Task: estimate the PBEsol result for cubic BaCaO8Sc4 (F-43m, No. 216).
Answer: E_f -3.38 eV per atom

Task: estimate the r2SCAN result for hexagonal Ga3Rh2RuSc3 (P-62m, No. 189) (remark: metallic, and in good metals electrons carry most of the heat).
Answer: electronic thermal conductivity from the Wiedemann–Franz law at 300 K 11 W/m·K, bulk modulus divided by modulus of rigidity 4.06, speed of longitudinal sound waves 4.86 km/s, speed of sound (transverse waves) 2.09 km/s, mean acoustic wave velocity 2.36 km/s, T_Debye 276 K and κ_L,min 0.78 W/m·K

Task: estimate the r²SCAN with HSE06 band edges result for Ti5Si3 on GaAs(110) (remark: this method failed a lab check: a barrier's change between two contacts on one III–V crystal; this method failed a lab check: a barrier's change between two nitrides or other such compounds on Si or Ge).
Answer: Schottky barrier to the conduction band 0.38 eV and Schottky barrier to the valence band 0.84 eV

Task: estimate the HSE06 + SOC result for In2Te5(I).
Answer: intrinsic σ/τ along the most conductive axis at 600 K 0.00011 ×10¹⁸ per Ω m s, intrinsic σ/τ along the most conductive axis at 900 K 0.0099 ×10¹⁸ per Ω m s, electrical conductivity divided by relaxation time (undoped, second-best conducting axis, 600 K) 4.5e-05 ×10¹⁸ per Ω m s, electrical conductivity divided by relaxation time (undoped, second-best conducting axis, 900 K) 0.0041 ×10¹⁸ per Ω m s, undoped electrical conductivity normalised by relaxation time τ (third principal axis, 600 K) 1.5e-05 ×10¹⁸ per Ω m s and undoped electrical conductivity normalised by relaxation time τ (third principal axis, 900 K) 0.0016 ×10¹⁸ per Ω m s